| Crystal | Symmetry | Theory | Result |
|---|---|---|---|
| Au2U | Cmmm | DFT (r2SCAN) | unit cell volume (6 atoms) 124.4 Å³ |
| FeMn2YSr2O9 | P-3c1 | hybrid DFT (HSE06) | unit cell volume (30 atoms) 330.0 Å³; volume per atom 11.00 Å³ |
| low quartz (silicon dioxide) | - | DFT-PBE | unit cell volume (9 atoms) 121.0 Å³; volume per atom 13.45 Å³ |
| WNbZrN5 | Pmmn | DFT (r2SCAN) | unit cell volume 418.6 Å³; number of formula units Z 4; volume per atom 13.08 Å³ |
| In2Ga2AlP5 | R3m | DFT-PBE | unit cell volume (hexagonal axes) 692.5 Å³; number of formula units Z 3 |
| Mg3CO | Cmme | DFT (LDA) | unit cell volume 273.0 Å³; number of formula units Z 4 |
| Y2Br2F | C2/m | r2SCAN+rVV10 | unit cell volume (20 atoms) 520.4 Å³; volume per atom 26.02 Å³ |
| TaCdO3F | P2_1/m | DFT (r2SCAN) | unit cell volume (12 atoms) 165.5 Å³ |
| TiFeLa2S6 | Fm-3m | DFT (r2SCAN) | unit cell volume (Z = 4) 785.0 Å³ |
| lead hafnium oxide (PbHfO3) | I4/m | SevenNet-l3i5 (machine-learned potential) | unit cell volume (40 atoms) 710.3 Å³; volume per atom 17.76 Å³ |
| Ga3Sb3Te4Se2 | P-1 | MACE-MPA-0 (machine-learned potential) | unit cell volume (Z = 1) 345.7 Å³ |
| GaSi3C3N | Pm | DFT (r2SCAN) | unit cell volume (8 atoms) 84.16 Å³ |
| rock-salt strontium sulphide | Fm-3m | DFT (r2SCAN) | unit cell volume 221.1 Å³; number of atoms in the cell 8 |
| body-centered cubic nickel | - | optB86b-vdW | unit cell volume 21.40 Å³; number of atoms in the cell 2 |
| AlRhLi4Ge2 | P-4m2 | DFT (r2SCAN) | unit cell volume (8 atoms) 111.8 Å³; volume per atom 13.98 Å³ |
| wurtzite cuprous iodide | - | PBE+D3(BJ) | unit cell volume (Z = 2) 107.7 Å³ |